Computed values

1. Ta$_2$Ca$_2$O$_7$ [C2/m], La substituting for Ca (La$_{\mathrm{Ca}}$), at the chemical potential limit most favorable to the defect: r2SCAN with HSE06 band edges defect formation energy at the valence band maximum (q = +1) -3.95 eV, defect formation energy at the valence band maximum (q = 0) 1.10 eV, defect formation energy at the valence band maximum (q = -1) 6.88 eV
2. Mg$_8$B$_5$N$_{10}$I [Imma], I vacancy (V$_{\mathrm{I}}$), at the chemical potential limit most favorable to the defect: r2SCAN with HSE06 band edges defect formation energy at the valence band maximum (q = +1) -1.07 eV, defect formation energy at the valence band maximum (q = 0) 1.90 eV, defect formation energy at the valence band maximum (q = -1) 5.76 eV
3. GaAgSiSe$_4$ [I$\bar{4}$], Sr substituting for Ag (Sr$_{\mathrm{Ag}}$), at the chemical potential limit most favorable to the defect: r2SCAN+rVV10 with HSE06 band edges defect formation energy at the valence band maximum (q = +1) 0.51 eV, defect formation energy at the valence band maximum (q = -1) 4.55 eV
4. SrC2O2N2 [R3c], O on N's site, site 18b at 0.04 0.13 0.38, in equilibrium with the phases into which the crystal would decompose: r2SCAN with HSE06 band edges defect formation energy at the valence band maximum (q = 0) 3.26 eV, defect formation energy at the valence band maximum (q = -1) 7.06 eV